Simulation summary

## Sc4GeSe3 (space group I4/mmm)
r2SCAN meta-GGA results
phonon entropy Sph(50 K): 18.4 J/(mol K)
phonon entropy Sph(100 K): 76.8 J/(mol K)
phonon entropy Sph(200 K): 182.4 J/(mol K)
phonon entropy Sph(298 K): 254.4 J/(mol K)
phonon entropy Sph(600 K): 389.6 J/(mol K)
phonon entropy Sph(1000 K): 490.4 J/(mol K)

## SrCaZnSbAs (space group Cmc2_1)
r²SCAN+rVV10 results
phonon entropy Sph(50 K): 24.5 J/(mol K)
phonon entropy Sph(100 K): 73.5 J/(mol K)
phonon entropy Sph(200 K): 146.0 J/(mol K)
phonon entropy Sph(298 K): 193.0 J/(mol K)
phonon entropy Sph(600 K): 278.0 J/(mol K)
phonon entropy Sph(1000 K): 341.5 J/(mol K)

## Ba2Nb2O7 (space group C2/m)
r2SCAN meta-GGA results
phonon entropy Sph(50 K): 42 J/(mol K)
phonon entropy Sph(100 K): 107 J/(mol K)
phonon entropy Sph(200 K): 216 J/(mol K)
phonon entropy Sph(298 K): 297 J/(mol K)
phonon entropy Sph(600 K): 464 J/(mol K)
phonon entropy Sph(1000 K): 597 J/(mol K)

## Ca5GeBr12 (space group C2/m)
r²SCAN+rVV10 results
phonon entropy Sph(50 K): 139 J/(mol K)
phonon entropy Sph(100 K): 333 J/(mol K)
phonon entropy Sph(200 K): 599 J/(mol K)
phonon entropy Sph(298 K): 770 J/(mol K)
phonon entropy Sph(600 K): 1078 J/(mol K)
phonon entropy Sph(1000 K): 1307 J/(mol K)

## NaP (sodium monophosphide) (space group P2_12_12_1)
r2SCAN meta-GGA results
phonon entropy Sph(50 K): 6.2 J/(mol K)
phonon entropy Sph(100 K): 20.2 J/(mol K)
phonon entropy Sph(200 K): 44.8 J/(mol K)
phonon entropy Sph(298 K): 62.2 J/(mol K)
phonon entropy Sph(600 K): 95.6 J/(mol K)
phonon entropy Sph(1000 K): 120.6 J/(mol K)

## Li2CuSb (space group F-43m)
r2SCAN meta-GGA results
phonon entropy Sph(50 K): 13.6 J/(mol K)
phonon entropy Sph(100 K): 41.6 J/(mol K)
phonon entropy Sph(200 K): 88.8 J/(mol K)
phonon entropy Sph(298 K): 123.2 J/(mol K)
phonon entropy Sph(600 K): 189.2 J/(mol K)
phonon entropy Sph(1000 K): 239.6 J/(mol K)

## ScSbO4 (space group P21/c)
r2SCAN meta-GGA results
phonon entropy Sph(50 K): 3.6 J/(mol K)
phonon entropy Sph(100 K): 18.6 J/(mol K)
phonon entropy Sph(200 K): 60.0 J/(mol K)
phonon entropy Sph(298 K): 99.0 J/(mol K)
phonon entropy Sph(600 K): 186.6 J/(mol K)
phonon entropy Sph(1000 K): 258.6 J/(mol K)

## β-silver telluride (Ag2Te)
r2SCAN meta-GGA results
phonon entropy Sph(50 K): 35.7 J/(mol K)
phonon entropy Sph(100 K): 75.9 J/(mol K)
phonon entropy Sph(200 K): 124.5 J/(mol K)
phonon entropy Sph(298 K): 153.6 J/(mol K)
phonon entropy Sph(600 K): 205.5 J/(mol K)
phonon entropy Sph(1000 K): 243.6 J/(mol K)
measured: standard entropy = 36.7 cal/(mol K) (SOL-A (low-temperature), 298 K)